crystal & space group & case & method & remark & result \\
\hline
Ni$_3$C & R-3c & +2.4% biaxial strain in the (0001) plane & r²SCAN & - & frequency of the lowest Γ-point optical mode (negative values denote imaginary frequencies) 122.5 cm-1 \\
Zn4BeS5 & I-4m2 & - & r²SCAN shifted to the HSE06 gap & - & direct absorption onset at α = 1 μm⁻¹ 3.80 eV; calculated excess of the optical onset over the energy gap 0.04 eV; direct absorption onset at α = 10 μm⁻¹ 4.67 eV; α$_{dir}$(589 nm) 0.00 per μm; ideal solar cell efficiency for a 0.5 μm thick absorber with direct absorption only 0.3 % \\
Bi4ZnO9 & P2/c & - & r²SCAN & - & energy above the hull (EAH) 64 meV/atom; cohesion energy 3.70 eV atom⁻¹; D$_{calc}$ 8.61 g/cm3; formation energy with SOC -0.977 eV atom⁻¹ \\
Bi$_2$AcLi$_2$Na & P-3m1 & - & r²SCAN+rVV10 & - & one-dimensional rms displacement of Na atoms at 298 K 0.137 Å; one-dimensional rms displacement of Li atoms at 298 K 0.143 Å; one-dimensional rms displacement of Ac atoms at 298 K 0.095 Å; one-dimensional rms displacement of Bi atoms at 298 K 0.096 Å \\
VMgSiO$_4$ & Imma & - & r²SCANh & - & calculated VBM–CBM gap 3.69 eV \\
SrCuIn5 & P4/mmm & - & r²SCAN & - & incompressibility 47 GPa \\
In$_2$ZnS$_2$TeSe & P1 & - & HSE06 & - & onset energy of strong light absorption (abs. coeff. 10/μm) 3.085 eV; R(589 nm) 21.61 %; refractive index at 589 nm 2.736; extinction coefficient at 589 nm 0.043; refractive index at 193 nm 2.305; extinction coefficient at 193 nm 1.924 \\
Sb$_8$Te$_9$ & R-3m & - & HSE06+D3 & without scattering by electrons & orientation-averaged phonon thermal conductivity at 300 K excluding phonon-isotope scattering (BTE with the HSE06 hybrid functional) 1.98 W/m-K \\